Computed values

cubic Ti2C was studied in optB88-vdW, where its magnetic moment equals 0.00 μB per formula unit. Within r2SCAN+U, ZrHf7Cr8F48 [I4/mmm] (remark: the magnetic order is undecided) is found to have a total magnetic moment per formula unit of 0.00 μB. Sc2NiVO6 [R3] was studied in PBEsol (remark: another spin order may be lower), where its magnetic moment per formula unit equals 1.0 μB. Within r²SCAN, Al3Fe4Si [P-1] is found to have a magnetic moment of 0.00 μB/formula unit. Within r²SCAN, ErFe4Si2 [Pnnm] (remark: 4f moments left out; the magnetic order is undecided) is found to have a total spin moment of 9.06 μB/formula unit. Mn2CAs2O2 [C2/m] was studied in LDA, where its magnetic moment equals 0.00 μB/formula unit. Within r²SCAN, SrRb6F8 [Fm-3m] is found to have a magnetic moment of 0.00 μB/formula unit. Within r2SCAN+rVV10, Pt8Na7KAs8S16 [P1] is found to have a total magnetic moment of 0.00 μB per formula unit. Within r²SCAN, KCdTl [Pnma] is found to have a magnetic moment per formula unit of 0.00 μB. Within r²SCAN, Ti4RuHg [P4/mmm] (remark: the magnetic order is undecided) is found to have a total magnetic moment of 0.00 μB per formula unit. GaFeB [Cmcm] was studied in r²SCAN, where its total magnetization equals 1.7 μB per formula unit. CrSe2 [P-3m1] was studied in LDA, where its total spin moment equals 2.11 μB per formula unit. Within PBE, Al8Y3Li3 [Immm] is found to have a magnetic moment of 0.00 μB per formula unit. Within PBE, V7S8 [P-3m1] is found to have a total magnetization of 1.09 μB per formula unit. Within r²SCAN, HgBaO2 [R-3m] is found to have a magnetic moment of 0.00 μB per formula unit. Within r2SCAN+rVV10, RuLuC [P42/mmc] (remark: the magnetic order is undecided) is found to have a total magnetic moment per formula unit of 0.14 μB. ZnCdNi6B4 [C2/m] was studied in r²SCAN, where its magnetic moment equals 0.00 μB/formula unit. Sr3Cs2Cl8 [C2/m] was studied in r²SCAN, where its net moment per formula unit equals 0.00 μB. Bi2Ba5O2 [Cc] was studied in HSEsol, where its magnetic moment equals 0.00 μB per formula unit. Within HSE06, CoSrO2F [P21/m] is found to have a total magnetic moment per formula unit of 0.00 μB. Ag8Cd3Zn12BeGa8S32 [P1] was studied in r2SCANh, where its magnetic moment per formula unit equals 0.00 μB. Within r²SCAN, Zr2NiSe4 [C2/m] is found to have a total magnetic moment of 0.00 μB per formula unit. Mn3SnC [Pm-3m] was studied in r²SCAN (remark: other calculations of this phase find no net moment), where its total magnetic moment per formula unit equals 8.26 μB. AgCo2Ir [P3m1] was studied in revPBE (remark: another spin order may be lower), where its magnetic moment per formula unit equals 3.73 μB. AlCa2Ge3 [Pnma] was studied in r²SCAN, where its net moment equals 0.00 μB/formula unit. B2 CoHf [Pm-3m] was studied in vdW-DF-cx, where its total spin moment equals 0.3 μB per formula unit. HoPtBi [F-43m] was studied in WC (remark: other calculations of this phase find no net moment), where its magnetic moment equals 3.79 μB/formula unit. Within r²SCAN, V5S8 [C2/m] is found to have a magnetic moment per formula unit of 0.00 μB. BiPdGd [F-43m] was studied in PBE0 (remark: in its own antiferromagnetic order), where its total magnetic moment per formula unit equals 0.00 Bohr magnetons. Zn2SiO4 [Fddd] was studied in r²SCAN, where its magnetic moment per formula unit equals 0.00 μB. V2Tl3RbO7 [P-3m1] was studied in r²SCAN, where its magnetic moment per formula unit equals 0.00 μB. Pr2AlTe [Cmcm] was studied in r²SCAN (remark: 4f moments left out), where its total magnetic moment per formula unit equals 0.00 μB.